formula & symmetry & functional & result \\
\hline
CsO$_{3}$Cl & Pnma, No. 62 & DFT-PBEsol & conventional cell volume (20 atoms) 441.3 Å³ \\
InGaAl2Sb4 & Pmm2 & MS1 & conventional cell volume (8 atoms) 246.7 Å³ \\
gallium zirconium selenide (GaZrSe) & P4/nmm, No. 129 & r²SCAN+rVV10 & conventional cell volume 115.1 Å³; number of atoms in the cell 6 \\
molybdenum bromide (MoBr$_{3}$) & Pmmn, No. 59 & r²SCAN+rVV10 & conventional cell volume 458.9 Å³; number of atoms in the cell 16; volume per atom 28.68 Å³ \\
tantalum telluride (TaTe$_{2}$) & P6$_{3}$/mmc, No. 194 & PBE+D3(BJ) & conventional cell volume 151.9 Å³; number of atoms in the cell 6 \\
TlBe$_{2}$BO$_{3}$F$_{2}$ & R32, No. 155 & r²SCAN+rVV10 & conventional cell volume (hexagonal axes) 325.9 Å³; number of atoms in the cell 27 \\
Y5AsSe4 & Immm & MACE-MPA-0 (machine-learned potential) & conventional cell volume 484.6 Å³; number of atoms in the cell 20; volume per atom 24.23 Å³ \\
potassium sodium tantalum oxide (KNaTa$_{2}$O$_{6}$) & Fm-3m, No. 225 & DFT-r2SCAN & conventional cell volume 499.6 Å³; number of atoms in the cell 40; volume per atom 12.49 Å³ \\